MnFe$_3$Si$_4$ (space group No. 146) by r²SCAN → stiffness coefficient c$_{15}$ -2.8 GPa
SnGaBa2P (space group P2_1/m, no. 11) by r²SCAN+rVV10 → stiffness coefficient c$_{46}$ -2.9 GPa
CaMgPdGe2 (space group I-4m2) by r²SCAN → stiffness coefficient c$_{11}$ 125 GPa, stiffness coefficient c$_{12}$ 41.8 GPa, stiffness coefficient c$_{13}$ 52.9 GPa, stiffness coefficient c$_{33}$ 162 GPa, stiffness coefficient c$_{44}$ 50.4 GPa, stiffness coefficient c$_{66}$ 36.5 GPa
KPN2 (space group I-42d) by r²SCAN → stiffness coefficient c$_{11}$ 305 GPa, stiffness coefficient c$_{12}$ 54.6 GPa, stiffness coefficient c$_{13}$ 110 GPa, stiffness coefficient c$_{33}$ 207 GPa, stiffness coefficient c$_{44}$ 49.4 GPa, stiffness coefficient c$_{66}$ 72.6 GPa
Y$_2$WCrSi$_2$C (space group No. 8) by r²SCAN → stiffness coefficient c$_{46}$ 9.0 GPa
La$_3$Ir$_7$Zn$_2$ (space group No. 166) by r²SCAN → stiffness coefficient c$_{11}$ 291 GPa, stiffness coefficient c$_{12}$ 142 GPa, stiffness coefficient c$_{13}$ 118 GPa, stiffness coefficient c$_{33}$ 305 GPa, stiffness coefficient c$_{44}$ 53.5 GPa, stiffness coefficient c$_{14}$ 11.1 GPa
zirconium molybdate (space group No. 12) by r²SCAN+rVV10 → stiffness coefficient c$_{44}$ 32.1 GPa, stiffness coefficient c$_{55}$ 31.0 GPa, stiffness coefficient c$_{66}$ 43.6 GPa, stiffness coefficient c$_{15}$ -0.9 GPa, stiffness coefficient c$_{25}$ -19.7 GPa, stiffness coefficient c$_{35}$ 4.9 GPa
NbPdAu (space group No. 62) by r²SCAN → stiffness coefficient c$_{11}$ 298 GPa, stiffness coefficient c$_{12}$ 189 GPa, stiffness coefficient c$_{13}$ 107 GPa, stiffness coefficient c$_{22}$ 282 GPa, stiffness coefficient c$_{23}$ 163 GPa, stiffness coefficient c$_{33}$ 354 GPa
RbSbS$_2$ (space group No. 2) by r²SCAN+rVV10 → stiffness coefficient c$_{24}$ -0.1 GPa, stiffness coefficient c$_{25}$ -0.7 GPa, stiffness coefficient c$_{26}$ -0.2 GPa, stiffness coefficient c$_{34}$ -0.2 GPa, stiffness coefficient c$_{35}$ -7.7 GPa, stiffness coefficient c$_{36}$ -0.4 GPa
Mn$_2$FeGa (space group No. 225) by r²SCAN → stiffness coefficient c$_{11}$ 137 GPa, stiffness coefficient c$_{12}$ 96.0 GPa, stiffness coefficient c$_{44}$ 119 GPa
β-mercuric iodate by r²SCAN+rVV10 → stiffness coefficient c$_{11}$ 68.0 GPa, stiffness coefficient c$_{12}$ 42.5 GPa, stiffness coefficient c$_{13}$ 31.6 GPa, stiffness coefficient c$_{22}$ 69.4 GPa, stiffness coefficient c$_{23}$ 37.2 GPa, stiffness coefficient c$_{33}$ 68.2 GPa
Lu3AlO6 (space group R-3) by r²SCAN → stiffness coefficient c$_{15}$ 15.6 GPa